DFT results

Within HSE06 + SOC, electron transport in keatite (SiO<sub>2</sub>) [P4<sub>3</sub>2<sub>1</sub>2] is found to have a maximum S²σ/τ at 300 K of 3.0 ×10¹⁰ W/(m K² s), a maximum S²σ/τ at 600 K of 8.4 ×10¹⁰ W/(m K² s) and a maximum S²σ/τ at 900 K of 16 ×10¹⁰ W/(m K² s). Within PET-OMat-S (machine-learned potential), Mo<sub>3</sub>Mg [Pm-3n] (on the lattice of Mo3Zn) is found to have a bulk elastic modulus of 216 GPa. Within DFT (r2SCAN), CaLa2Pt9 [R-3m] is found to have an unscreened Drude plasma energy of 3.19 eV, a smallest eigenvalue of the unscreened plasma frequency tensor of 2.36 eV, a LSPR quality factor −ε′/ε″ (λ = 633 nm) of 0.22, a solar absorptance of an opaque sample of 40 %, a T<sub>vis</sub> of a 10 nm film of 24 % and a spectral width of the hyperbolic regime of 0.00 eV. Within DFT-LDA, ZrNb₂ReS₈ [P3m1, trigonal] (+1.6% (0001) biaxial strain, out-of-plane dimension fixed) is found to have a magnetic moment per atom of 0.00 Bohr magnetons per atom. Within r²SCAN+rVV10, C13H8Cl2N6O2 [P-1] is found to have a number of electrons in occupied 2p states per N atom of 2.9, an occupied N 2p band center relative to the valence band maximum of -5.28 eV, a number of electrons in occupied 3p states per Cl atom of 5.0 and an occupied Cl 3p band center relative to the valence band maximum of -3.18 eV. Ir2Al3 [P-3m1] was studied in DFT (r2SCAN), where its plasma frequency equals 5.91 eV, its r.m.s. Fermi speed equals 6.08 ×10⁵ m/s, its ρ<sub>0</sub> × λ equals 9.54 ×10⁻¹⁶ Ω m², its minimum plasma energy ħω_p equals 4.95 eV, its plasma frequency along the direction where it is highest equals 6.34 eV and its ρλ product along the best axis equals 8.42 ×10⁻¹⁶ Ω m². Al<sub>7</sub>P<sub>4</sub>Sb<sub>3</sub> [R3m] was studied in DFT (r2SCAN), where its atomic volume equals 24.1 Å³ per atom. Within HSE06+D3, C<sub>6</sub>H<sub>6</sub>IP [P2<sub>1</sub>/m] is found to have a theoretical band gap of 3.63 eV. Mn as a dilute alloying solute in Ca<sub>2</sub>Zn<sub>15</sub>Ga<sub>2</sub> [R-3m] was studied in DFT (r2SCAN) (remark: it replaces Zn), where its E<sub>sol</sub> at the solubility limit equals 0.08 eV, its volume difference relative to the pure host equals 1.4 Å³ per solute atom and its impurity magnetic moment equals 3.6 Bohr magnetons. Within r²SCAN+rVV10, C16H11N5S2 [P-1] is found to have an effective mass of electrons at an angle of 4° to the crystallographic c axis of 1.2 m0, an effective electron mass at 4° to the b* axis of 5.9 m0 and an electron effective mass perpendicular to the bc plane of 48 m0. the Pbam Bi<sub>2</sub>Al<sub>4</sub>O<sub>9</sub>(010)/Pnma Sb<sub>2</sub>Se<sub>3</sub>(100) interface was studied in r²SCAN+rVV10, where its work of separation per unit area equals 0.19 J/m2, its minimum distance across the interface d<sub>min</sub> equals 3.02 angstrom and its interfacial dipole equals -0.29 eV. Within DFT (r2SCAN), Ti6Rh5Cu [Immm] is found to have an atomic volume of 14.6 Å³ per atom. Within r²SCAN+U, CrSnO<sub>2</sub> [P6<sub>3</sub>/mmc] (at 600 K) is found to have a cubic force at classical thermal amplitudes (% of harmonic) of 22, a percentage share of four-phonon interactions in the scattering of heat-conducting phonons of 20 and a coherence contribution to lattice thermal conductivity in percent of 2. Ag2TeBr6 [R-3] was studied in HSE12, where its theoretical band gap equals 3.17 eV. Sc<sub>3</sub>HfCu<sub>2</sub> [P4/mmm] was studied in DFT-LDA, where its heat of formation equals -0.18 eV atom⁻¹. Within r²SCAN with HSE06 band edges, Cr<sub>Al</sub> in Ba<sub>3</sub>Al<sub>4</sub>O<sub>9</sub> [P-1] (site 2i at 0.26 0.72 0.43) is found to have a transition level ε(2+/+) measured from the VBM of 1.23 eV, a transition level ε(2+/+) measured down from the CBM of 4.19 eV, a transition level ε(+/0) measured from the VBM of 3.62 eV and a transition level ε(+/0) measured down from the CBM of 1.79 eV.